Task: estimate the PBE+D3 result for SnCuO<sub>2</sub> (P4mm, No. 99).
Answer: unit-cell volume (Z = 1) 63.41 Å³ and volume per atom 15.85 Å³

Task: estimate the DFT (LDA) result for cubic antiperovskite Ca<sub>3</sub>NBi.
Answer: unit cell volume (Z = 1) 109.9 Å³

Task: estimate the DFT-PBEsol result for CaAs (Fm-3m, No. 225).
Answer: volume of the unit cell (Z = 4) 207.8 Å³ and volume per atom 25.97 Å³

Q: What does r2SCAN+rVV10 give for IrPdMg<sub>2</sub> (Fm-3m, No. 225)?
A: The volume of the conventional unit cell is 238.9 Å³, the number of atoms in the cell is 16 and the volume per atom is 14.93 Å³.

Q: What does DFT-PBEsol give for ScSeO (P-1, No. 2)?
A: The volume of the conventional unit cell (6 atoms) is 100.4 Å³.

Task: estimate the Stillinger-Weber (force field) result for Cd<sub>6</sub>S<sub>2</sub>TeSe<sub>3</sub> (Cm, No. 8).
Answer: unit cell volume (Z = 2) 663.9 Å³

Task: estimate the DFT-r2SCAN result for BiMg<sub>2</sub>O<sub>2</sub>(PO<sub>4</sub>) (Cmcm, No. 63).
Answer: volume of the unit cell 492.4 Å³ and number of atoms in the cell 40

Q: What does r2SCAN+rVV10 give for Ga<sub>4</sub>GeS<sub>4</sub> (I-4, No. 82)?
A: The unit-cell volume (Z = 2) is 392.0 Å³.

Q: What does DFT-PBEsol give for CaAgBi (P63mc)?
A: The unit cell volume (6 atoms) is 153.7 Å³ and the volume per atom is 25.61 Å³.

Q: What does DFT-r2SCAN give for Na3SiH7 (P4/mbm)?
A: The volume of the conventional unit cell is 224.3 Å³ and the number of formula units Z is 2.

Task: estimate the DFT-r2SCAN result for Zr4Cr4MnFe3 (Amm2).
Answer: volume of the unit cell (24 atoms) 379.0 Å³ and volume per atom 15.79 Å³

Q: What does SevenNet-l3i5 (machine-learned potential) give for Ca<sub>3</sub>MgO<sub>12</sub> (C2, No. 5)?
A: The unit-cell volume is 389.9 Å³ and the number of atoms in the cell is 32.

Q: What does DFT-HSE06 give for TiCoPtCu (F-43m, No. 216)?
A: The unit-cell volume (Z = 4) is 208.5 Å³.

Q: What does DFT-HSE06 give for BaGe<sub>2</sub>O<sub>3</sub> (Imma, No. 74)?
A: The cell volume V (24 atoms) is 448.3 Å³.

Task: estimate the r2SCAN+rVV10 result for SrRu2Sb2 (I4/mmm).
Answer: volume of the conventional unit cell (Z = 2) 223.6 Å³

Task: estimate the SevenNet-0 (machine-learned potential) result for tetragonal CaMnNiP2 (I-4m2) (remark: doubtful: it relaxed to a cell whose proportions differ from the given one's by over 8%).
Answer: cell volume 142.9 Å³ and number of atoms in the cell 10